DFT results

V10SrO15 (space group Cmce, No. 64) / r2SCAN+U, with HSE06's ε∞ / static k value: 24.0
CdI2-type NiO2, vanadium incorporated on the nickel sublattice / HSE06 / trap level E_t − E_v (0/+1): 1.28 eV / trap depth E_c − E_t (0/+1): 1.20 eV / trap level E_t − E_v (-1/0): 2.29 eV / trap depth E_c − E_t (-1/0): 0.19 eV